Na2LiAs (#194) was studied in r2SCAN, where its V/N equals 21.5 Å³ per atom. Sc2FeGeC (#123) was studied in r2SCAN, where its Im ε_inter at ħω = 0.5 eV equals 53, its Im ε_inter at ħω = 0.75 eV equals 37, its Im ε_inter at ħω = 1 eV equals 22, its Im ε_inter at ħω = 1.25 eV equals 22, its Im ε_inter at ħω = 1.5 eV equals 19 and its Im ε_inter at ħω = 2 eV equals 14. Within HSE06, Te7S2 (#5) is found to have a calculated minimum direct energy gap of 1.10 eV. Co5Ni3 (#119) was studied in r2SCAN, where its mean Bader charge on cobalt atoms equals 0.10 e and its mean Bader charge on nickel atoms equals -0.17 e. Rb5Ti3ON5 (#46) was studied in r2SCANh, where its calculated electronic band gap equals 2.96 eV. Within HSE06, an oxygen–scandium divacancy in C-type scandium oxide (remark: shallow levels aren't counted) is found to have a min. stable charge state of -3 e. YZrGa3 (#63) was studied in r2SCAN, where its plasma energy equals 3.29 eV, its RMS Fermi velocity equals 4.71 ×10⁵ m/s, its ρλ equals 22.2 ×10⁻¹⁶ Ω m², its minimum plasma energy ħω_p equals 1.87 eV, its maximum Drude plasma frequency equals 4.29 eV and its resistivity scaling figure of merit ρλ for the best axis equals 12.9 ×10⁻¹⁶ Ω m². BaAgBiSe3 (#11) (300 K) was studied in r2SCAN+rVV10, where its phonon frequency at which cumulative κ_lat reaches 50% of the total equals 23 cm⁻¹ and its phonon frequency at which cumulative κ_lat reaches 90% of the total equals 73 cm⁻¹. Within r2SCAN+D3(BJ), Pt4S2Se5Te (#156) is found to have an electronic density of states near the Fermi level (within about 0.4 eV) of 0.248 states/eV per atom. Within PBEsol, CuNiGe3O8 (Cm) is found to have a highest spin magnetic moment among all atomic sites of 1.567 Bohr magnetons. Within HSEsol, Ti2FeIr2PtAl2 (#115) is found to have an electronic density of states near the Fermi level (within about 0.2 eV) of 0.189 states/eV per atom, an electron spin polarization in an energy window around EF of 42.18 % and a highest spin magnetic moment among all atomic sites of 1.261 Bohr magnetons. C12H14N2O8S2 (#14) was studied in r2SCAN+rVV10, where its CBM effective mass equals 5.40 mₑ. Within r2SCAN, Y2Ir3CuSi4 (P-4m2) is found to have a reflectivity (450 nm) of 40 %, a reflectivity (550 nm) of 52 %, a reflectivity (633 nm) of 62 % and a reflectivity (650 nm) of 65 %. Within r2SCAN + SOC, positive charge carriers (holes) in SrLaScO4 (#36) is found to have a thermopower at 300 K for a doping level of 1e+18 cm⁻³ of 603 μV/K, a thermopower at 300 K for a doping level of 1e+19 cm⁻³ of 406 μV/K, a thermopower at 300 K for a doping level of 1e+20 cm⁻³ of 218 μV/K and a thermopower at 300 K for a doping level of 1e+21 cm⁻³ of 98 μV/K. Within r2SCAN, BaNiIrGa (#160) is found to have an Im ε_inter at ħω = 0.5 eV of 54, an Im ε_inter at ħω = 0.75 eV of 47, an Im ε_inter at ħω = 1 eV of 44, an Im ε_inter at ħω = 1.25 eV of 22, an Im ε_inter at ħω = 1.5 eV of 18 and an Im ε_inter at ħω = 2 eV of 14. Within r2SCAN, C40 tantalum disilicide is found to have a thermal pressure coefficient along the a axis at 300 K of 3.9 MPa/K, a thermal pressure slope ∂Pth/∂T along b at 300 K of 3.9 MPa/K and a thermal pressure coefficient along the c axis at 300 K of 4.7 MPa/K. cubic cadmium sulfide (110) on a KPrS2(10-14) substrate was studied in r2SCAN+rVV10, where its work of separation (WoS) equals 0.68 J m⁻², its shortest film–substrate distance equals 2.63 Å and its interface dipole barrier equals 1.77 eV. Within r2SCAN, VFe2Co (#123) is found to have a ⟨V_Bader⟩(V) of 10.3 Å³, a ⟨V_Bader⟩(Fe) of 12.5 Å³ and a ⟨V_Bader⟩(Co) of 12.6 Å³. Within MACE-MPA-0 (machine-learned potential), LiTaO2 (#194) is found to have a V/N of 9.9 Å³ per atom. Sc2Pt2Ag (#127) was studied in r2SCAN, where its CIE 1976 lightness equals 75, its redness (a*) equals 4, its CIELAB b* equals 4 and its C* (CIELAB color) equals 6. Within HSE06, Sr2CoGaO5 (#36) is found to have a calculated electronic band gap of 3.22 eV. Within r2SCAN+rVV10, cadmium diarsenide (#14) is found to have an elastic tensor component C46 of 4.0 GPa. CsTc(O2)2NCl (P212121) was studied in r2SCAN, where its Vzz at the Cs nucleus equals -3.37 ×10²¹ V/m², its asymmetry parameter η of the Cs EFG tensor equals 0.98, its magnitude of the Cs quadrupole coupling constant equals 0.280 MHz, its maximum cesium nuclear quadrupole resonance (NQR) frequency equals 0.054 MHz, its Vzz at the Tc nucleus equals 19.8 ×10²¹ V/m² and its asymmetry parameter η of the Tc EFG tensor equals 0.54. Zr2N2Se (#194) was studied in r2SCAN, where its net spin moment equals 0.00 Bohr magnetons per atom. Within r2SCAN, Y2Cu3Ga5 (#115) is found to have a (ρλ)_max (worst transport axis) of 14.6 ×10⁻¹⁶ Ω m². C16H19BrN2O2 (#4) was studied in r2SCAN+rVV10, where its electron effective mass along the a axis equals 1.7 mₑ and its electron m* (∥ b) equals 39 mₑ. o-phosphorus pentoxide was studied in r2SCAN, where its E_above_hull equals 7 meV per atom, its cohesion energy equals 5.11 eV per atom and its density equals 2.66 g/cm3. In the lab, it shows a density of 2.72 g/cm³ (O-form, orthorhombic). In the lab, P4O10 (amorphous) shows a cohesive energy of 1626.8 kcal/mol (298 K, thermochemical). Ag2HgSiTe2Se2 (C2) was studied in r2SCAN+rVV10, where its occupied Te 5s band centre relative to the VBM equals -11.30 eV, its tellurium 5p occupation number per atom equals 4.5, its occupied Te 5p band centre relative to the VBM equals -2.68 eV, its selenium 4p occupation number per atom equals 4.7 and its occupied Se 4p band centre relative to the VBM equals -3.07 eV. TiTa2Si2C5 (#156) was studied in PBEsol, where its bulk modulus K equals 206 GPa. TlCuScF6 (#5) was studied in HSE06, where its calculated electronic band gap equals 4.25 eV. Within r2SCAN, Mg2Zn3O5 (#8) is found to have a V/N of 11.8 Å³ per atom. MgSc4S5 (#87) was studied in r2SCAN, where its electronic DOS at the Fermi energy equals 0.45 per eV per atom.